First-principles data

Au2NaAg5 (space group Cmmm) | DFT-PBEsol | E_f: -0.05 eV per atom
CsMgIrCl6 (space group P312) | SevenNet-l3i5+D3(BJ) (machine-learned potential) | E_f: -1.40 eV per atom
GeZr2S3Se3 (space group P3m1) | r2SCAN+rVV10 | E_f: -1.21 eV per atom
AuInO2 (space group P6_3/mmc) | MACE-MPA-0 (machine-learned potential) | E_f: -1.11 eV per atom
PdSiSe (space group Pca2_1) | DFT-PBEsol | E_f: -0.50 eV per atom
VPd2Cu (space group P4/mmm) | DFT (LDA) | E_f: -0.21 eV per atom
Tb3Cu3Sb4 (space group I-43d) | DFT (r2SCAN) | E_f: -0.86 eV per atom
Y2PdZn5 (space group Cmcm) | DFT (r2SCAN) | E_f: -0.48 eV per atom
CrGeON (space group P4/nmm) | r2SCAN+rVV10 | E_f: -0.68 eV per atom
Sr3Mg4Si4 (space group Immm) | DFT (r2SCAN) | E_f: -0.42 eV per atom
IrSi3 (space group P6_3mc) | r2SCAN+rVV10 | E_f: 0.10 eV per atom
K6Ba2Pt15 (space group R-3m) | DFT (r2SCAN) | E_f: -0.44 eV per atom
TaPt3 (space group Pm-3m) | DFT-PBEsol | E_f: -0.56 eV per atom
ScZrPtPd (space group F-43m) | WC (remark: doubtful: it includes the strain energy of another functional's geometry) | E_f: -0.94 eV per atom
ordered Mg0.75Zn0.25Al3 (space group P4/mmm) | DFT (r2SCAN) | E_f: 0.02 eV per atom
ordered LiIn0.5Al0.5SSe (space group P1) | rev-vdW-DF2 | E_f: -1.12 eV per atom